DFT results

1. Cu2CoF9 (C2/m): r2SCAN+U shifted to the HSE06 gap refractive index extrapolated to infinite wavelength 1.95, clamped-ion dielectric permittivity ε(∞) 3.80, refractive index at a wavelength of 589 nm 2.13, double refraction at long wavelengths 0.019, birefringence at 589 nm 0.032, Abbe value 6.3
2. Ba2IrNiO6 (Fm-3m): r2SCAN+U shifted to the HSE06 gap refractive index extrapolated to infinite wavelength 2.53, clamped-ion dielectric permittivity ε(∞) 6.41, refractive index at a wavelength of 589 nm 3.21, E_onset (direct absorption, α = 1/μm) 2.07 eV, computed E_onset − Eg 0.13 eV, E_onset (direct absorption, α = 10/μm) 2.38 eV